formula  space group  case  method  result
Pd2Bi3  R-3c  -  r2SCAN+rVV10  interband ε2 (3 eV) 11; interband ε2 (5 eV) 4.0
hexagonal WN  P-6m2  substitutional As impurity at the W site, 1 out of 18  r2SCAN meta-GGA  lattice constant a 2.859 Å; lattice constant c 2.910 Å; mean distance from the doped site to its 6 nearest neighbours 2.342 Å; change in volume per atom 1.153 %
V6Mo5Fe  Immm  -  r2SCAN meta-GGA  states at the Fermi level 0.60 per eV per atom
Fe2O(PO4)  Pnma  -  r2SCAN+U  nearest neighbours (P–O) 1.52 Å; nearest neighbours (Fe–O) 1.88 Å
Nb2O2(SO4)3  Pna21  substitutional C impurity at the O site, 4a site at (0.21, 0.47, 0.04)  r2SCAN with HSE06 band edges  transition level above valence band (+2/+1) 1.95 eV; transition level below conduction band (+2/+1) 2.80 eV; transition level above valence band (+1/0) 3.35 eV; transition level below conduction band (+1/0) 1.40 eV; transition level above valence band (0/-1) 3.75 eV; transition level below conduction band (0/-1) 1.00 eV
BaAgGaSn2  I4mm  -  GGA-PBEsol  bulk modulus 55 GPa
BaSi(PO4)2  C2/m  -  r2SCAN meta-GGA  rms displacement along one axis (O, 0 K) 5.5 pm; rms displacement along one axis (O, 300 K) 8.6 pm; rms displacement along one axis (Si, 0 K) 4.0 pm; rms displacement along one axis (Si, 300 K) 6.3 pm; rms displacement along one axis (P, 0 K) 3.8 pm; rms displacement along one axis (P, 300 K) 6.1 pm
cubic SrZrO3  -  electrons  r2SCAN+SOC  highest power factor over relaxation time (with a coefficient of at least 100 microvolt per K, 300 K) 12 ×10¹⁰ W/(m K² s)